orthorhombic LuAlO3, point defect Li_i
functional: the study of a defect (r2SCAN, against HSE06's band edges, with one trapped carrier's self-interaction removed)
E_form (mid-gap Fermi level, growth conditions favoring the defect): 2.22 eV
Li_i formation energy (EF at midgap, elemental Li reference): 1.55 eV

Tl6TeO6 (R-3)
functional: r2SCAN
computed band gap: 2.13 eV

fcc Au (111)/bcc Mo (111) junction
functional: r2SCAN+rVV10
ideal work of separation: 3.43 J/m²
minimum atom–atom distance between film and substrate: 2.72 Å
work function difference (Au minus Mo): 1.26 eV

Nb3B4 (Immm)
functional: r2SCAN
DOS within ~0.2 eV of EF: 0.279 states/eV per atom

RbCaBr3 (010) (Pnma), Br-terminated, with Ca beneath, from the bulk band edges
functional: HSE06
surface electron affinity χ: 1.44 eV

Mn5Al (C2/m)
functional: r2SCAN
shear modulus G: 64.6 GPa
Young's modulus E: 150 GPa
Poisson coefficient: 0.16
theoretical density: 5.80 g cm⁻³
K: 73.4 GPa
universal anisotropy factor AU: 0.92

CuInSeS (I212121), at 300 K
functional: r2SCAN
frequency below which phonons contribute 50% of κL: 30 cm⁻¹
frequency below which phonons contribute 90% of κL: 57 cm⁻¹

PbIBr (Pnma), interstitial H, in the growth that favours it most
functional: r2SCAN+rVV10 with HSE06 band edges
defect formation energy at the valence band maximum (q = +1): 0.09 eV
defect formation energy at the valence band maximum (q = 0): 2.76 eV
defect formation energy at the valence band maximum (q = -1): 4.07 eV

MgHg2 (I4/mmm)
functional: r2SCAN
u_rms,∥c(Mg, 298 K): 0.124 Å
u_rms,⊥c(Mg, 298 K): 0.194 Å
u_rms,∥c(Hg, 298 K): 0.124 Å
u_rms,⊥c(Hg, 298 K): 0.174 Å

Ag2Mg2Fe(AsO4)3 (C2/c), temperature: 300, mass of: As, mass: 31.0
functional: Boltzmann equation in r2SCAN+U, with As's mass set to 31
mean relative phonon linewidth at room temperature (BTE, r2SCAN+U, one element's mass changed): 2.71 %
interband tunnelling share of the lattice thermal conductivity at room temperature (Boltzmann equation, r²SCAN+U, modified mass for one element): 33.45 %
proportion of heat-carrying phonon scattering caused by 4-phonon interactions at room temperature (Peierls-Boltzmann equation, r2SCAN with a Hubbard U correction, one element assigned a different mass): 12.8 %
phonon mean free path at 50% cumulative lattice thermal conductivity at room temperature (BTE, r2SCAN+U, one element's mass changed): 4.2 nm

SbPO4 (010) (P21/m), O-terminated, with SbPO2 beneath, from the bulk band edges
functional: r2SCAN+rVV10
surface ionization potential (IP): 8.30 eV

Ti6PdSb (110) (Pm-3), terminated by half a plane of PdSb, with 2 Ti beneath
functional: r2SCAN
workfunction: 3.90 eV

AlB2-type MgB2 (P6/mmm), at 600 K
functional: r2SCAN
median mean free path Λ of thermal energy carriers: 8.0 nm
median group velocity vg of the heat carriers: 6.9 km s⁻¹
median heat-carrier lifetime: 1.4 ps

Rb2YBiSe4 (P2/m)
functional: r2SCAN+rVV10 shifted to the HSE06 gap
computed onset energy in excess of the band gap Eg: 0.31 eV
absorption threshold for vertical transitions at α = 10 μm⁻¹: 3.18 eV
absorption coefficient at 589 nm from direct transitions: 0.00 per μm
ideal solar cell efficiency for a 0.5 μm thick absorber with direct absorption only: 7.8 %

BiSe2 (C2/m)
functional: r2SCAN+rVV10 and r2SCAN
average longitudinal optical (LO) phonon energy: 17 meV

Sr2PtZn (Amm2)
functional: r2SCAN
hyperbolic window width: 0.00 eV
average interband ε₂ between 800 and 2500 nm: 25